First-principles data

| Formula | Symmetry | Functional | Unit cell volume (8 atoms) [Å³] |
|---|---|---|---|
| Li2ZnSnS3Se | P1 | DFT-HSE06 | 178.0 |